DFT results

Within r²SCAN+U shifted to the HSE06 gap, CsF6FeNi in Imma, orthorhombic is found to have an E_onset (direct absorption, α = 1/μm) of 3.76 eV, a calculated optical absorption onset relative to Eg of 0.35 eV, an E_onset (direct absorption, α = 10/μm) of 5.86 eV, a direct optical absorption coefficient α at λ = 589 nm of 0.00 per μm and a photovoltaic efficiency limit of a 0.5 μm film from direct optical transitions of 0.5 %. Within r²SCAN shifted to the HSE06 gap, N5NbSr2W in Cmc2_1, orthorhombic is found to have an E_onset (direct absorption, α = 1/μm) of 3.18 eV, a calculated optical absorption onset relative to Eg of 0.17 eV, an E_onset (direct absorption, α = 10/μm) of 3.40 eV, a direct optical absorption coefficient α at λ = 589 nm of 0.00 per μm and a photovoltaic efficiency limit of a 0.5 μm film from direct optical transitions of 2.8 %.